DFT results

crystal  space group  functional  volume of the unit cell (9 atoms) [Å³]  volume per atom [Å³]
LiCaGa  P-6m2  PET-OMat-S (machine-learned potential)  211.8  23.53